Simulation summary

## cubic FeMnO8Ti4 [F-43m]
DFT-PBEsol results
remark: another spin order may be lower
total spin moment: 6.94 μB/formula unit

## In4SnSe2S6 [Cm]
r²SCAN+rVV10 results
total spin moment per formula unit: 0.00 μB

## monoclinic Fe2Ni3O6 [C2/m]
r²SCAN+U results
total magnetic moment: 8.00 μB per formula unit

## hexagonal Au4BaNa [P6/mmm]
DFT-r2SCAN results
magnetic moment: 0.00 μB/formula unit

## Cs2ZnCl2F2 [Cmcm]
r²SCAN+rVV10 results
net magnetic moment: 0.00 μB/formula unit

## monoclinic FO2RbS [P21/m]
r²SCAN+rVV10 results
total magnetic moment per formula unit: 0.00 μB

## monoclinic CNb6 [C2/m]
DFT-r2SCAN results
magnetic moment: 0.00 μB per formula unit

## orthorhombic FeIr3V2 [Cmmm]
r²SCAN+rVV10 results
remark: doubtful; another spin order may be lower
total spin moment per formula unit: 0.75 μB

## Rb2MnV2O6Cl2 [Iba2]
r²SCAN+U results
total spin moment: 0.00 μB/formula unit

## rock-salt OYb
DFT-PBE results
total magnetic moment: 0.00 μB per formula unit

## tetragonal Rh2RuTa [P4/mmm]
DFT-r2SCAN results
magnetic moment: 0.00 μB per formula unit

## LaMg12 [I4/mmm]
DFT-r2SCAN results
net moment: 0.00 μB per formula unit

## orthorhombic AsCdGaS [Pmm2]
DFT-r2SCAN results
total spin moment per formula unit: 0.00 μB

## trigonal AsMnMoP [P3m1]
WC results
remark: not the ground state
total spin moment: 1.74 μB per formula unit

## CaLaCo4P4 [P4/mmm]
HSEsol results
total magnetic moment: 3.51 μB per formula unit

## tetragonal La4SbSe3 [I4/mmm]
r²SCAN+rVV10 results
total magnetic moment per formula unit: 0.00 μB

## rhombohedral C3Hf3NaSe2Ta [R3m]
DFT-r2SCAN results
net magnetic moment: 0.00 μB/formula unit

## Cs2Co2Ga2O7 [C2/m]
PBE+U results
magnetic moment per formula unit: 0.00 μB

## monoclinic Br4CrLi2 [C2/m]
Hartree-Fock results
net magnetic moment: 0.00 μB/formula unit

## hexagonal Cu3Si [P63/mmc]
DFT-r2SCAN results
net magnetic moment per formula unit: 0.00 μB

## V2WOs [Fm-3m]
DFT-r2SCAN results
magnetic moment: 0.00 μB/formula unit

## Sc2PdAu [Fm-3m]
DFT-r2SCAN results
magnetic moment: 0.00 μB per formula unit

## monoclinic O6SrTa2 [C2/c]
r²SCAN+rVV10 results
magnetic moment: 0.00 μB/formula unit

## tetragonal LaNiP [I41md]
DFT-r2SCAN results
total spin moment: 0.00 μB per formula unit